CdZn7Se8 (F-43m), electrons by PBEsol on HSE06 bands => drift mobility μ_d at T = 300 K 760 cm²/Vs, density-of-states-weighted mobility at 300 K 36 cm²/Vs, diffusion constant at 300 K 20 cm²/s, carrier momentum relaxation time τ_m at T = 300 K 60 fs, acoustic-phonon resistivity share ρ_ac/ρ to the nearest 5% 0.00, conductivity effective mass at 300 K 0.14 m_0
chalcopyrite AgAlSe2, holes by PBEsol on HSE06 bands with spin–orbit coupling (remark: Along at least one direction, the mobility isn't converged) => drift mobility μ_d at T = 300 K 39 cm²/Vs, density-of-states-weighted mobility at 300 K 64 cm²/Vs, diffusion constant at 300 K 1.0 cm²/s, carrier momentum relaxation time τ_m at T = 300 K 20 fs, conductivity effective mass at 300 K 0.91 m_0, all-valley density-of-states mass m_DOS at 300 K 1.4 m_0